hexagonal perovskite Ba5Ta4O15 by r2SCAN with the gap of HSE06, with independent particles => maximum principal index of refraction at λ = 450 nm 2.17